CrVO4-type InPO4 [Cmcm], Mg on In's site; r2SCAN with HSE06 band edges (remark: further charges may be stable); unpaired electrons (charge 0): 1; unpaired electrons (charge -1): 0.00
Ti2NiS4 [No. 8]; r2SCAN meta-GGA; electrons per atom (filled shells, Ni 3d): 8.8; band centre from the Fermi level (filled shells, Ni 3d): -2.19 eV; electrons per atom (filled shells, Ti 3d): 2.7; band centre from the Fermi level (filled shells, Ti 3d): -3.51 eV; electrons per atom (filled shells, S 3p): 4.6; band centre from the Fermi level (filled shells, S 3p): -4.27 eV
AgPtPd [No. 156]; r2SCAN meta-GGA; absorption of a small sphere in water (400 to 700 nm): 19 μm²/μm³; absorption of a small sphere in water (700 to 1350 nm): 3.3 μm²/μm³
IrNi3 [No. 65]; r2SCAN meta-GGA; interband ε2 (3 eV): 13; interband ε2 (5 eV): 4.8
WFeNi2 [I4/mmm]; r2SCAN meta-GGA; computed band gap: 0.00 eV
GaAl3N4 [Cc], O substituting for N (site 4 of 4), 1 in 16; r2SCAN+D3(BJ)-ATM; substitution energy: -0.32 eV
cubic barium calcium tungstate, n-type carriers; r2SCAN+SOC; highest power factor over relaxation time (300 K): 16 ×10¹⁰ W/(m K² s); highest power factor over relaxation time (600 K): 44 ×10¹⁰ W/(m K² s); highest power factor over relaxation time (900 K): 62 ×10¹⁰ W/(m K² s)
WNi9Sn2 [P4/mmm], Zn substituting for Sn, 1 in 8; PET-MAD-S 1.6 (machine-learned potential); substitution energy: -0.14 eV
HfSrTeO6 [No. 163]; r2SCAN meta-GGA; shear modulus: 46.4 GPa; Young's modulus: 120 GPa; Poisson ratio: 0.29; density: 6.13 g/cm³; hydrostatic bulk modulus: 84.5 GPa; universal anisotropy index: 1.1
C9H18ClNO2 [P21]; HSE06 hybrid DFT; computed least direct gap: 6.67 eV; computed band gap with spin-orbit coupling: 6.65 eV
AuAg2Ba3 [No. 65]; r2SCAN meta-GGA; states at the Fermi level per eV per atom of its element (Ba 5d): 1.21; states at the Fermi level per eV per atom of its element (Ag 4d): 0.036; states at the Fermi level per eV per atom of its element (Au 5d): 0.061
RuGaSbO6(110) [No. 102], terminated by 3 O over Ga2Ru2Sb2O6; r2SCAN meta-GGA; filled surface states above valence top: 0.45 eV; empty surface states below conduction bottom: 0.16 eV; tensile surface stress averaged over directions: 1.3 N/m